Calculations on the BaAsF (010) surface [No. 12] (d_slab = 8.9 Å) with r²SCAN+rVV10 yield a surface energy of 0.44 J/m2.

Calculations on the (001) surface of IrIn6 [P4/mmm] with r2SCAN (remark: perhaps lowered by a distortion) yield a surface energy of 0.42 J/m2.

With r2SCAN, we obtain for the Rh2Al5 (10-11) surface [No. 194] (a half-occupied layer of Al termination above Al and 2 Rh) a surface energy of 1.76 J/m2.

With r2SCAN, we obtain for the (21-31) surface of YFe3Si2 [P6/mmm] a surface energy of 1.98 J/m2.

With r2SCAN, we obtain for the (110) surface of SbO(PO4) [C2/c] (ending in O over P) a surface energy of 1.02 J/m2.

With r2SCAN, we obtain for the (010) surface of MgZn4O5 [Pna21] a surface energy of 1.18 J/m2.

With r2SCAN, we obtain for the (110) surface of SrPtSi [P213] (ending in Sr over SrPtSi) a surface energy of 1.18 J/m2.

With PET-OMat-S (machine-learned potential), we obtain for the FePt2Au (11-20) surface [No. 166] (d_slab = 6.9 Å) a surface energy of 1.73 J/m2.

Calculations on the La2HfO5 (101) surface [No. 62] with r2SCAN yield a surface energy of 0.99 J/m2.

With r²SCAN+rVV10, we obtain for the AgMnSe2 (10-10) surface [No. 164] (d_slab = 6.5 Å) a surface energy of 0.55 J/m2.

With HSE06, we obtain for the RuRh2Pd (11-20) surface [No. 166] (d_slab = 5.4 Å) (remark: doubtful: it includes the strain energy of another functional's geometry) a surface energy of 2.50 J/m2.

Calculations on the CdZn4S5 (310) surface [No. 82] with r2SCAN yield a surface energy of 0.66 J/m2.

With r²SCAN+rVV10, we obtain for the MoCrRh6 (20-21) surface [No. 187] a surface energy of 2.94 J/m2.

Calculations on the beta-FeB (211) surface with r2SCAN yield a surface energy of 2.41 J/m2.

Calculations on the Y4Mg3Zn (104) surface [No. 123] with r2SCAN yield a surface energy of 1.01 J/m2.

Calculations on the (111) surface of HfZn2Ga [P4/mmm] with r²SCAN+rVV10 yield a surface energy of 2.04 J/m2.

Calculations on the (010) surface of InAlN2 [Pmc21] (ending in InN over Al) with r2SCAN yield a surface energy of 1.71 J/m2.

Calculations on the V2Mo6MnFe (10-10) surface [No. 160] with r2SCAN yield a surface energy of 2.89 J/m2.

With r2SCAN, we obtain for the AcGe2 (112) surface [No. 141] a surface energy of 0.64 J/m2.

Calculations on the Zr6SiB11 (0001) surface [No. 189] with r2SCAN yield a surface energy of 2.95 J/m2.

Calculations on the ZrCuSi (001) surface [No. 62] (d_slab = 10.8 Å) with r²SCAN+SOC (remark: doubtful: it includes the strain energy of another functional's geometry) yield a surface energy of 2.39 J/m2.

Calculations on the Li2Ga7 (01-12) surface [No. 160] with r2SCAN (remark: may be polar) yield a surface energy of 0.87 J/m2.

Calculations on the CdZnTe2 (010) surface [No. 8] (CdZnTe2 termination above CdZnTe2) with r²SCAN+rVV10 yield a surface energy of 0.35 J/m2.

With r2SCAN, we obtain for the MgCd2S3 (110) surface [No. 36] (MgCdS2 termination above Cd2S2) a surface energy of 0.53 J/m2.

With r2SCAN, we obtain for the (100) surface of pyrite-type MnSe2 [Pa-3] a surface energy of 0.35 J/m2.

Calculations on the BaZnCl4 (001) surface [No. 60] (d_slab = 3.4 Å) with r2SCAN yield a surface energy of 0.25 J/m2.

Calculations on the Pb2WO5 (310) surface [No. 12] with r²SCAN+rVV10 yield a surface energy of 0.48 J/m2.

With LDA, we obtain for the (110) surface of half-Heusler HfRhAs [F-43m] (10.6 Å film) (remark: doubtful: it includes the strain energy of another functional's geometry) a surface energy of 2.05 J/m2.

With PBEsol, we obtain for the (110) surface of Ni2AgAl3 [P4/mmm] (4.1 Å film) a surface energy of 1.53 J/m2.

With r2SCAN, we obtain for the (21-30) surface of Y3SnN [P63/mmc] a surface energy of 1.02 J/m2.

With r2SCAN, we obtain for the Hf2ZrIrAu2Al3 (010) surface [No. 38] (d_slab = 5.8 Å) a surface energy of 2.07 J/m2.

With r2SCAN, we obtain for the Sc4O5 (110) surface [No. 87] (a half-occupied layer of O termination above Sc and O) a surface energy of 1.44 J/m2.